DFT results

formula  symmetry  system  theory  result
Ti3TaGe2Si6  C222  neutral Ti vacancy (next to 4 Ge and 6 Si), 48-atom cell  HSE06  DOS within ~0.4 eV of EF 0.231 states/eV per atom
Ba₅Ag  P4/mmm, no. 123  -  PBEsol  DOS within ~0.4 eV of EF 1.378 states/eV per atom
LiBa₂RuO₆  R3̄m, no. 166  Ca replacing Li, 1 in 4  PBEsol  DOS within ~0.4 eV of EF 0.510 states/eV per atom; spin polarisation in the vicinity of the Fermi level 29.54 %; net spin magnetic moment per cell 4.125 μ_B; maximum site-projected spin moment 0.762 μ_B
Fe₂NiGa  P4/mmm, no. 123  Pt replacing Ni, 25% Pt  PBEsol  DOS within ~0.4 eV of EF 0.756 states/eV per atom; spin polarisation in the vicinity of the Fermi level -47.77 %; net spin magnetic moment per cell 19.73 μ_B; maximum site-projected spin moment 2.414 μ_B
TaNbN₂  P321, no. 150  C replacing N (next to 2 Nb and 3 Ta), 1 in 18  HSE06  DOS within ~0.4 eV of EF 0.073 states/eV per atom
BaCaIn₂AsP  C2/m, no. 12  on the lattice of BaCaAg2AsP  r²SCAN+SOC  DOS within ~0.4 eV of EF 0.233 states/eV per atom
C₂₄H₁₂Cl₄N₄O₂S₈  P1̄, no. 2  at 1.5 GPa  rVV10  DOS within ~0.4 eV of EF 0.076 states/eV per atom
Ti₂NbV₃N₆  R3, no. 146  -  MS-PBEl  DOS within ~0.4 eV of EF 0.544 states/eV per atom
AuAgNi₆In₄  P3m1, no. 156  -  r2SCAN  DOS within ~0.4 eV of EF 0.558 states/eV per atom
BaSrRu₂Ir₂O₁₂  C2, no. 5  -  PBEsol  DOS within ~0.4 eV of EF 0.541 states/eV per atom; spin polarisation in the vicinity of the Fermi level 10.45 %; maximum site-projected spin moment 0.762 μ_B; mixing enthalpy with respect to P312 SrRuIrO₆ and P312 BaRuIrO₆ 4.125 meV/atom
Ca₃Pt₄Zn₇  P1̄, no. 2  La replacing Ca (18-fold site), 1 in 6  r2SCAN  DOS within ~0.4 eV of EF 0.377 states/eV per atom
C₁₄H₁₄N₄Se₆  P1̄, no. 2  -  HSE06+D3(BJ)  DOS within ~0.4 eV of EF 0.108 states/eV per atom